First-principles data

Fe(NH$_3$)$_2$C$_2$O$_4$ (space group C2/c, #15); r2SCAN+U+rVV10; magnetic moment per atom 0.00 μ_B/atom
Na$_3$La$_9$Gd$_4$Ru$_4$I$_{20}$ (space group P1, #1); r²SCAN; magnetic moment per atom 0.00 μ_B/atom
La$_2$YSi$_2$ (space group P4/mbm, #127); r²SCAN; magnetic moment per atom 0.12 μ_B/atom
Ni3S4 (space group Fd-3m); OFR2; magnetic moment per atom 0.00 μ_B/atom
FeInAlF$_6$ (space group C2, #5); r2SCAN+U; magnetic moment per atom 0.44 μ_B/atom
MgCd$_2$TeSe$_2$ (space group Cmc2$_1$, #36); r2SCAN+rVV10; magnetic moment per atom 0.00 μ_B/atom
Y2MnGa3 (space group P63/mmc); r²SCAN; magnetic moment per atom 0.57 μ_B/atom
KAu$_2$PuBr$_8$ (space group P-1, #2); r2SCAN+rVV10; magnetic moment per atom 0.00 μ_B/atom
MgV2P2O10 (space group C2/m), +1% uniaxial strain along [010]; r²SCAN; magnetic moment per atom 0.13 μ_B/atom
Na$_2$Cu$_2$TeO$_6$ (space group C2/m, #12); r²SCAN; magnetic moment per atom 0.00 μ_B/atom
Li2Cu3(SeO3)2(SeO4)2 (space group C2/c); r2SCAN+U; magnetic moment per atom 0.00 μ_B/atom
Ca$_3$LaAu$_2$ (space group P2$_1$/m, #11); r²SCAN; magnetic moment per atom 0.00 μ_B/atom
Li$_3$CuU$_2$S$_6$ (space group P-1, #2); r²SCAN; magnetic moment per atom 0.33 μ_B/atom
CoV$_2$S$_6$ (space group C2/m, #12); r2SCAN+rVV10; magnetic moment per atom 0.00 μ_B/atom
AgMoO(PO$_4$) (space group C2/c, #15); r2SCAN+U; magnetic moment per atom 0.00 μ_B/atom
KEuFe$_4$P$_4$ (space group P4/mmm, #123); r²SCAN; magnetic moment per atom 0.00 μ_B/atom